crystal & symmetry & method & result \\
\hline
Nb$_2$NiCo$_3$ & #166 & MACE-MPA-0 (machine-learned potential) & modulus of rigidity (Hill average) 79.03 GPa; Hill Young's modulus E$_H$ 213.2 GPa; elastic modulus C$_{11}$ 362.8 GPa; elastic modulus C$_{12}$ 200.1 GPa; elastic modulus C$_{13}$ 168.2 GPa; elastic modulus C$_{33}$ 323.3 GPa \\
K$_2$Mg$_2$SbBi & #119 & MACE-MPA-0 (machine-learned potential) & modulus of rigidity (Hill average) 12.73 GPa; Hill Young's modulus E$_H$ 31.95 GPa; maximum phonon frequency at Γ (simulation cell) 232.2 cm⁻¹; energy relative to the P4mm ordering 1.665 meV atom⁻¹; Poisson's ratio (Voigt–Reuss–Hill average) 0.255; speed of sound (longitudinal, polycrystalline) 3.208 km/s \\
Rb2K2Cd2SnSi & Amm2 & SOGGA & modulus of rigidity (Hill average) 8.17 GPa; Hill Young's modulus E$_H$ 20.93 GPa; maximum phonon frequency at Γ (simulation cell) 291.2 cm⁻¹; Poisson's ratio (Voigt–Reuss–Hill average) 0.280; speed of sound (longitudinal, polycrystalline) 2.726 km/s; transverse elastic wave velocity in the polycrystal 1.506 km/s \\
LiCu$_2$SbS$_4$ & #121 & SevenNet-0 (machine-learned potential) & modulus of rigidity (Hill average) 14.67 GPa; Hill Young's modulus E$_H$ 39.99 GPa; elastic modulus C$_{11}$ 60.03 GPa; elastic modulus C$_{12}$ 41.35 GPa; elastic modulus C$_{13}$ 42.78 GPa; elastic modulus C$_{33}$ 63.40 GPa \\
Hg$_2$Cd$_2$Se$_3$Te & #115 & PET-OMat-S (machine-learned potential) & modulus of rigidity (Hill average) 14.62 GPa; Hill Young's modulus E$_H$ 39.15 GPa; elastic modulus C$_{11}$ 65.19 GPa; elastic modulus C$_{12}$ 22.09 GPa; elastic modulus C$_{13}$ 34.73 GPa; elastic modulus C$_{33}$ 50.77 GPa \\
Ba$_2$AuCu & #38 & PET-OMat-S (machine-learned potential) & modulus of rigidity (Hill average) 12.13 GPa; Hill Young's modulus E$_H$ 31.03 GPa; Poisson's ratio (Voigt–Reuss–Hill average) 0.279; speed of sound (longitudinal, polycrystalline) 2.457 km/s; transverse elastic wave velocity in the polycrystal 1.359 km/s; elastic Debye temperature θ$_D$ 139.4 K \\
MnPdO$_4$ & #14 & SevenNet-l3i5 (machine-learned potential) & modulus of rigidity (Hill average) 56.87 GPa; Hill Young's modulus E$_H$ 144.2 GPa; Poisson's ratio (Voigt–Reuss–Hill average) 0.268; speed of sound (longitudinal, polycrystalline) 5.508 km/s; transverse elastic wave velocity in the polycrystal 3.103 km/s; elastic Debye temperature θ$_D$ 468.5 K \\
Mg3WN4 & I-42m & MACE-MPA-0 (machine-learned potential) & modulus of rigidity (Hill average) 58.47 GPa; Hill Young's modulus E$_H$ 152.0 GPa; elastic modulus C$_{11}$ 175.2 GPa; elastic modulus C$_{12}$ 98.64 GPa; elastic modulus C$_{13}$ 103.1 GPa; elastic modulus C$_{33}$ 178.2 GPa \\